First-principles data

Q: What does BLYP give for MgAl2GeO6 [R-3, rhombohedral]?
A: The atomic volume is 10.6 A^3/atom.

Task: estimate the DFT-HSE06 result for the (001) face of Sr2BiGaO6 [I4/m, tetragonal] (Sr2O2-terminated, with BiGaO4 beneath, from the bulk band edges).
Answer: surface ionization potential 4.96 eV

Q: What does r2SCAN+rVV10 with HSE06 band edges give for 1L WSSe (Se side down) supported on As(0001) (remark: this method failed a lab check: a barrier's change between two contacts, against spectra)?
A: The electron Schottky barrier is 0.968 eV and the hole Schottky barrier is 0.962 eV.

Task: estimate the DFT-r2SCAN result for Pt4CuZn8 [Pmm2, orthorhombic].
Answer: Pt 5d PDOS per atom integrated over occupied states 9.3, DOS-weighted average of E − EF over occupied Pt 5d states -3.61 eV, Cu 3d PDOS per atom integrated over occupied states 9.8, DOS-weighted average of E − EF over occupied Cu 3d states -3.20 eV, Zn 3d PDOS per atom integrated over occupied states 10 and DOS-weighted average of E − EF over occupied Zn 3d states -7.69 eV

Q: What does DFT-HSE06 give for AlB2-type chromium diboride (sheared by +2.25% between the [1-100] and [11-20] axes)?
A: The frequency of the lowest Γ-point optical mode (negative values denote imaginary frequencies) is 424.8 cm⁻¹.

Task: estimate the r2SCAN+rVV10 result for SbSeS5 [P1, triclinic].
Answer: K0 9 GPa

Q: What does r2SCAN+rVV10 give for InGaZnO4(11-20) [R3m] covered by Ta2N(10-10) [P-31m] (remark: this method failed a lab check: work of separation)?
A: The ideal work of separation (W_sep) is 2.97 J/m2.

Task: estimate the DFT (LDA) result for Pb2GeSeTe2 [Imm2, orthorhombic].
Answer: effective mass of electrons 0.12 m_0

Task: estimate the DFT-r2SCAN result for LaScSn6 [P4/mmm].
Answer: average atomic basin volume of lanthanum from Bader analysis 22.9 Å3, average atomic basin volume of scandium from Bader analysis 13.5 Å3 and average atomic basin volume of tin from Bader analysis 28.6 Å3

Task: estimate the r2SCAN+rVV10 result for C18H26N4NiO4 [P-1, triclinic].
Answer: m*_DOS (electrons) 15 m_0, Nc at 300 K 1.5e+21 cm⁻³, ΔE to next CB (same spin) 0.31 eV, absolute energy difference between the majority- and minority-spin conduction band edges 0.33 eV, hole effective mass 33 m_0 and density of states effective mass of holes 8.9 m_0

Task: estimate the DFT-r2SCAN result for Pd5Se8 [F-43m, cubic].
Answer: elastic tensor component C11 75.0 GPa, elastic tensor component C12 56.3 GPa and elastic tensor component C44 18.6 GPa

Task: estimate the r2SCAN+U result for NiTa2O6 [P321] (at 300 K).
Answer: κL along a 6.6 W/(m·K), κL,b 6.6 W/(m·K) and c-axis lattice thermal conductivity 9.6 W/(m·K)

Task: estimate the r2SCAN+rVV10 result for Rb2NpCl8 [P-1, triclinic].
Answer: net magnetization 0.10 T

Q: What does r2SCAN+U give for Tb2Co(SO4)2(TeO3)2 [P-1, triclinic]?
A: The Weiss temperature neglecting the 4f magnetic moments is -2.3 K.

Task: estimate the r2SCAN with HSE06 band edges result for In vacancy in AgBi2InS5 [Cmc21] (in the growth that favours it most).
Answer: formation energy (charge +1, Fermi level at VBM) 0.66 eV and formation energy (charge -3, Fermi level at VBM) 2.88 eV

Q: What does r2SCAN+rVV10 give for C5H4N2O3S2 [P-1]?
A: The hole effective mass at 2 degrees from the crystallographic a direction is 0.93 m_0, the hole mass 10° off the c-axis is 2.3 m_0 and the effective mass of holes normal to the (010) plane is 22 m_0.

Q: What does MACE-MPA-0 (machine-learned potential) give for Mo5Ru3 [P4/mmm, tetragonal]?
A: The frequency of the lowest Γ-point optical mode (negative values denote imaginary frequencies) is 22.97 cm⁻¹.

Q: What does r2SCAN+rVV10 give for La6Bi3SbAs2 [C2/m, monoclinic] (remark: metallic, and in good metals electrons carry most of the heat)?
A: The K/μ is 1.70, the longitudinal wave velocity is 3.85 km/s, the speed of sound (transverse waves) is 2.21 km/s, the mean acoustic wave velocity is 2.45 km/s, the ΘD is 226 K and the minimum lattice thermal conductivity is 0.44 W/(m·K).

Q: What does r2SCAN + spin-orbit coupling give for C6H18Cl2N18O4Zn [P3, trigonal]?
A: The energy separation of the spin-split valence bands is 0.00 meV and the spin splitting of the conduction band is 0.00 meV.

Task: estimate the DFT-HSE06 result for Nb2Al [I4/mmm].
Answer: formation energy from the elements -0.22 eV/atom

Task: estimate the DFT-r2SCAN result for Sr(BrO3)2·H2O [C2/c, monoclinic] (remark: without LO-TO splitting).
Answer: highest Γ-point phonon frequency 3641 cm⁻¹

Q: What does MS1 give for a Ru dopant on a Fe site (RuFe) (next to 4 Fe and 8 Ni) in Fe5Ni4 [I4/mmm, tetragonal] (on 1 of 15 sublattice sites)?
A: The electronic DOS in a window of about ±0.4 eV centered on the Fermi energy is 0.743 states/eV per atom, the spin polarization P close to the Fermi level is -47.15 %, the total spin magnetic moment of the cell is 49.82 μ_B and the largest single-site spin moment (m_max) is 2.955 μ_B.

Task: estimate the DFT-r2SCAN result for TiFePt6 [P4/mmm, tetragonal].
Answer: DOS at EF with SOC 0.49 per eV per atom and atomization energy per atom with SOC 5.63 eV/atom

Task: estimate the PET-OMat-S (machine-learned potential) result for Pd7Li3 [C2/m, monoclinic].
Answer: K0 109 GPa

Task: estimate the DFT-r2SCAN result for W3MoC2 [P2/m, monoclinic].
Answer: cell length a 7.041 angstrom, b lattice parameter 3.017 angstrom and cell parameter along the c axis 7.062 angstrom

Task: estimate the DFT-r2SCAN result for Y4GaPS2 [P2/m].
Answer: N(EF) 0.20 per eV per atom

Q: What does DFT-HSE06 give for CaIrO4 [Pc, monoclinic]?
A: The effective mass of electrons is 1.80 m_0.

Q: What does r2SCAN+rVV10 give for C6H10N2Na2O10S2Zn [P2_1/c, monoclinic]?
A: The EFG tensor eigenvalue Vzz for S is -2.79 ×10²¹ V/m², the (Vxx − Vyy)/Vzz at the S site is 0.11, the absolute value of eQV_zz/h at the sulfur nucleus is 4.68 MHz and the max. NQR freq. (S) is 2.34 MHz.

Task: estimate the GW (G₀W₀@r2SCAN) result for calcium amide (Ca(NH2)2) [P2_1/c, monoclinic].
Answer: computed Eg (direct) 5.80 eV, Z_VBM 0.79 and quasiparticle weight at the conduction band minimum 0.85

Task: estimate the PET-OMat-S (machine-learned potential) result for Ga4P2AsSb [P3m1, trigonal].
Answer: atomic volume 23.8 A^3/atom

Q: What does PET-OMat-S (machine-learned potential) give for ScAlSi [I4/mmm, tetragonal]?
A: The K0 is 94 GPa.

Task: estimate the DFT-r2SCAN result for α-cristobalite germanium dioxide [P4_12_12, tetragonal] (+1% (110) biaxial strain).
Answer: strain perpendicular to the (110) plane -0.556 %